Compound	Symmetry	Case	experimental value	Method	Remark	Result
Co<sub>3</sub>Fe<sub>5</sub>	C2, No. 5	-	-	r2SCAN	-	formation energy -0.15 eV/atom
hexaindium heptasulfide	P2<sub>1</sub>/m, No. 11	+0.8% uniaxial strain along [010]	-	PBEsol	-	energy relative to the unstrained cell 0.311 meV/atom; uniaxial stress, positive in tension 0.570 GPa
CoAgF<sub>4</sub>	P2<sub>1</sub>/c, No. 14	-	-	r²SCAN+U shifted to the HSE06 gap	-	computed onset above band gap 0.00 eV; onset of direct absorption at 10 per μm 1.94 eV; efficiency of an ideal solar cell 0.5 μm thick by direct absorption 24.1 %
In<sub>2</sub>Ag<sub>4</sub>La	I4/mmm, No. 139	-	-	r2SCAN	-	mean Bader charge (La) 1.54 e; mean Bader charge (Ag) -0.48 e; mean Bader charge (In) 0.19 e
Ta<sub>0.722</sub>Mo<sub>0.278</sub>Si<sub>2</sub>	P6<sub>2</sub>22, No. 180	random substitutional alloy	-	r2SCAN	-	volume 14.1 Å³/atom
MgPr<sub>2</sub>Ge<sub>2</sub>	P4/mbm, No. 127	-	-	r2SCAN	-	interband ε2 (0.5 eV) 14; interband ε2 (0.75 eV) 17; interband ε2 (1 eV) 14; interband ε2 (1.25 eV) 15; interband ε2 (1.5 eV) 17; interband ε2 (2 eV) 19
NiPdF<sub>6</sub>	R-3, No. 148	+1.5% shear strain between [0001] and [11-20]	-	r²SCANh	-	largest spin moment on one atom 1.781 μB
BiScO<sub>3</sub>	Cc, No. 9	-3% biaxial strain in the (001) plane	-	PET-OMAD-S (machine-learned potential)	-	lowest optical phonon at the zone centre (negative if imaginary) 21.71 cm⁻¹
Hf3NiC	Cmcm	-	-	r2SCAN	-	mean Bader basin volume (Hf) 14.9 Å³; mean Bader basin volume (Ni) 21.3 Å³; mean Bader basin volume (C) 14.1 Å³
niggliite (SnPt)	-	-	-	r²SCAN+SOC	-	density of states within about 0.2 eV of the Fermi level 0.351 states/eV per atom; mean Fermi velocity 9.980 10⁵ m/s
titanite-type CaGe<sub>2</sub>O<sub>5</sub>	C2/c, No. 15	-	-	r2SCAN	-	electron density of states mass 0.36 m_e; effective density of conduction states at 300 K 5.4e+18 per cm³; distance to the next conduction band 2.46 eV; hole mass 3.2 m_e; hole density of states mass 6.0 m_e; effective density of valence states at 300 K 3.7e+20 per cm³
1T-vanadium(II) chloride	-	-	formation enthalpy -452 kJ/mol (298 K)	r²SCAN+U+rVV10	-	formation energy -1.62 eV/atom
strontium indium sulfide	Fddd, No. 70	point defect S<sub>i</sub>, in the growth that favours it most	-	r²SCAN+rVV10 with HSE06 band edges	-	formation energy with Fermi level at valence band top (charge +4) -0.27 eV; formation energy with Fermi level at valence band top (charge +3) -0.68 eV; formation energy with Fermi level at valence band top (charge +2) -0.80 eV; formation energy with Fermi level at valence band top (charge +1) -0.03 eV; formation energy with Fermi level at valence band top (charge 0) 0.81 eV; formation energy with Fermi level at valence band top (charge -1) 3.26 eV
MgSnSe<sub>2</sub>	P6<sub>3</sub>mc, No. 186	-0.8% uniaxial strain along [1-100]	-	rVV10	-	energy relative to the unstrained cell 0.185 meV/atom; uniaxial stress, positive in tension -0.254 GPa
Rh<sub>5</sub>LaSrAs<sub>2</sub>	P4/mmm, No. 123	-	-	r2SCAN	-	absorption of a small sphere in water (400 to 700 nm) 21 μm²/μm³; absorption of a small sphere in water (700 to 1350 nm) 4.4 μm²/μm³
amorphous Ge-S-Se (37 at.% S and 15 at.% Se, balance Ge)	-	-	-	r²SCAN+rVV10	a learned potential made the glass; its conductivities tend to be high	Cahill-Pohl minimum thermal conductivity at 300 K 0.42 W/(m K); Cahill-Pohl minimum thermal conductivity at high temperature 0.44 W/(m K); longitudinal speed of sound 3.15 km/s; transverse speed of sound 1.77 km/s
Pd<sub>2</sub>YCaP<sub>2</sub>	P-3m1, No. 164	-	-	r2SCAN	-	permittivity at 633 nm (ε1) 0.82; permittivity at 633 nm (ε2) 16
PdNb<sub>2</sub>Se<sub>2</sub>S<sub>4</sub>	C2/m, No. 12	-	-	r²SCAN+SOC	The undoped crystal's own electrons and holes change the coefficient by 10 μV/K or more up to 10²¹ per cm³ at 300 K, up to 10²¹ at 600 K and up to 10²¹ at 900 K, and the second set's often at heavier doping and lower temperature too. Those values, of which some even have their sign reversed, hang on the overlap, and on giving electrons and holes the same relaxation time. r2SCAN can close a real gap	undoped Seebeck coefficient with scattering by density of states (300 K) -19 μV/K
Pr3Ni4Ga4	Immm	(107) surface	-	RPBE	-	adsorption energy of N by RPBE -0.72 eV
Rh<sub>3</sub>LuB	Pm-3m, No. 221	-	-	r2SCAN	-	plasma frequency 3.48 eV; rms Fermi velocity 3.21 ×10⁵ m/s; resistivity times mean free path 14.2 ×10⁻¹⁶ Ω m²; spin polarisation of current -27 %
TaLaBa<sub>2</sub>S<sub>6</sub>	R-3, No. 148	-	-	r²SCAN+D3(BJ)	-	formation energy -2.08 eV/atom
rubidium metaarsenite	Pbcm, No. 57	-	-	r2SCAN	-	static dielectric constant 6.5
Na5P3O10	C2/c	-	-	r2SCAN	-	electron Frohlich coupling 4.63; electron polaron binding 195 meV; electron polaron mass 1.7 m_e; mean longitudinal polar phonon 39 meV
AuTeO<sub>4</sub>	Cmmm, No. 65	-	-	r²SCAN+rVV10	-	absorption of a small sphere in water (400 to 700 nm) 11 μm²/μm³; absorption of a small sphere in water (700 to 1350 nm) 9.3 μm²/μm³
MgCuSi<sub>4</sub>O<sub>10</sub>	P4/ncc, No. 130	-	-	r2SCAN	-	energy above hull 61 meV/atom; cohesive energy 5.99 eV/atom; density 3.18 g/cm³
Mg<sub>2</sub>EuH<sub>6</sub>	P4/mmm, No. 123	-	-	r²SCAN+U	-	spin wave stiffness 2.9 meV Å²; exchange stiffness 0.07 pJ/m
UCe<sub>2</sub>Li<sub>3</sub>Se<sub>6</sub>	C2/m, No. 12	-	-	r2SCAN	-	volume 25.2 Å³/atom
lanthanum oxide	P-3m1, No. 164	interstitial Mo (Mo<sub>i</sub>) diffusion, hexagonal, q=+2	-	r2SCAN	The lowest form's or the saddle's largest moves, in the smaller cell and then in HSE06, add up to over 0.8 Å, so HSE06's value is less sure; If the spin changes on the way, to 2 unpaired electrons, the barrier in r2SCAN could be as low as 2.43 eV; If the spin changes on the way, to 2 unpaired electrons, the barrier in HSE06 could be as low as 2.43 eV	migration barrier (within the (0 0 1) plane) 2.87 eV; upper bound on the migration barrier (in all three dimensions) 3.54 eV
beta-silicon nitride	P6<sub>3</sub>/m, No. 176	point defect Ag<sub>Si</sub>	-	r²SCAN with HSE06 band edges	-	zero phonon line (hole capture at charge -3) 3.43 eV; relaxation energy (hole capture at charge -3) 0.72 eV; mean phonon energy (hole capture at charge -3) 78 meV; lower bound on the Huang Rhys factor (hole capture at charge -3) 9.1; classical barrier to nonradiative capture (hole capture at charge -3) 2.57 eV; emission peak if radiative (hole capture at charge -3) 2.71 eV
Na3CeCl7	Cm	-	-	r²SCAN+rVV10	-	nearest neighbours (Ce–Cl) 2.63 Å; nearest neighbours (Na–Cl) 2.70 Å
Pd2Au3Sn2	C2/m	-	-	r2SCAN	-	permittivity at 633 nm (ε1) -13; permittivity at 633 nm (ε2) 16
niobium pentafluoride	C2/m, No. 12	-	-	r²SCAN+rVV10	-	distance to the next valence band 0.00 eV